Calculated properties

r²SCAN run on SnIrSc (P6̄2m, hexagonal) finished: formation energy relative to the convex hull = 0.0 meV per atom, E_coh per atom = 5.66 eV/atom, total DOS at the Fermi energy = 0.45 per eV per atom, band-structure Sommerfeld coefficient γ_band = 3.15 mJ/(mol K²), density = 10.47 g/cm3, formation energy with SOC = -0.847 eV/atom
r²SCAN run on Zn₄Pt₃Ir (P4/mmm, tetragonal) finished: formation energy relative to the convex hull = 28 meV per atom, E_coh per atom = 4.26 eV/atom, total DOS at the Fermi energy = 0.30 per eV per atom, band-structure Sommerfeld coefficient γ_band = 5.68 mJ/(mol K²), density = 15.36 g/cm3, formation energy with SOC = -0.479 eV/atom